Calculated properties

Compound	Symmetry	Functional	Result	measured
PdSe	P63/mmc, hexagonal	DFT-r2SCAN	energy above the convex hull 90 meV/atom; cohesive energy 3.61 eV/atom; N(E_F) 0.46 per eV per atom; unrenormalised electronic heat capacity coefficient 2.20 mJ/(mol K²); volumetric mass density 8.37 g/cm³	PdSe (P42/m): density = 7.8 g/cm³
ordered CaIn4.5Ga0.5	P4/mmm, tetragonal	DFT-r2SCAN	cohesive energy 2.63 eV/atom; N(E_F) 0.43 per eV per atom; unrenormalised electronic heat capacity coefficient 6.06 mJ/(mol K²); volumetric mass density 6.46 g/cm³	-
Nb4FeCo	I422	DFT-r2SCAN	energy above the convex hull 73 meV/atom; cohesive energy 5.85 eV/atom; N(E_F) 0.84 per eV per atom; unrenormalised electronic heat capacity coefficient 11.94 mJ/(mol K²); volumetric mass density 8.55 g/cm³	-
La3FeO6	Cmc21, orthorhombic	r2SCAN+U	50 K vibrational entropy 18 J/(mol K); 100 K vibrational entropy 65 J/(mol K); 200 K vibrational entropy 161 J/(mol K); 298 K vibrational entropy 238 J/(mol K); 600 K vibrational entropy 395 J/(mol K); 1000 K vibrational entropy 519 J/(mol K)	-